| compound | symmetry | theory | result |
|---|---|---|---|
| Ca3BN3 | P63/m | r²SCAN | energy above hull (E_hull) 78 meV per atom; E_coh 5.02 eV per atom; crystal density 2.92 g/cm^3 |
| ScNiPt2 | I4/mmm | r²SCAN | abs(m_spin) on Ni (SOC) 0.74 Bohr magnetons; net μ_spin (SOC) 0.78 μB per formula unit |